At the r²SCAN level, Br2CuH4O4Pb2 (P4mm) shows a net spin moment of 0.08 μB per atom. According to r²SCAN, alpha-elemental cerium has a phonon energy at which the cumulative resistivity at 77 K reaches 50% of its total of 9.7 meV.